When Ag₂Al₇Y₃ (R3̄m, no. 166) is calculated with PET-MAD-S 1.6 (machine-learned potential), the conventional cell volume (hexagonal axes, 36 atoms) is 698.7 Å³.

When IrLi (P6̄m2, no. 187) is calculated with PBEsol, the conventional cell volume is 26.29 Å³ and the number of atoms in the cell is 2.

When Fr3Ag3Sb2 (R-3m) is calculated with N12, the conventional cell volume (hexagonal axes, 24 atoms) is 919.8 Å³.

We ran Stillinger-Weber (force field) on Cd₄S₂SeTe (P3m1, no. 156) and found that its conventional cell volume is 220.9 Å³ and its number of atoms in the cell is 8.

When Cr₂O₄Si (I4₁/amd, no. 141) is calculated with r2SCAN+rVV10, the conventional cell volume (28 atoms) is 322.6 Å³ and the volume per atom is 11.52 Å³.

We ran WC on AgGaPt₂ (I4/mmm, no. 139) and found that its conventional cell volume is 122.3 Å³, its number of formula units Z is 2 and its volume per atom is 15.29 Å³.

We ran MACE-MPA-0 (machine-learned potential) on HfTi2ZrO8 (I-4) and found that its conventional cell volume (24 atoms) is 265.1 Å³.

We ran revTPSS on TiS3 (P21/m) (remark: it relaxed far from the starting structure) and found that its conventional cell volume is 176.3 Å³ and its number of formula units Z is 2.

When CdS (P3₁21, no. 152) is calculated with PET-OMAD-S (machine-learned potential), the conventional cell volume (6 atoms) is 131.3 Å³.

We ran EAM (force field) on NiTi₂W (P4/mmm, no. 123) (remark: doubtful: it relaxed to a cell whose proportions differ from the given one's by over 8%) and found that its conventional cell volume (4 atoms) is 62.37 Å³.

When BaN₄WZr (C2/c, no. 15) is calculated with r2SCAN, the conventional cell volume (Z = 8) is 924.0 Å³ and the volume per atom is 16.50 Å³.

We ran r2SCAN on TiVW₂ (P4/mmm, no. 123) and found that its conventional cell volume is 60.62 Å³ and its number of atoms in the cell is 4.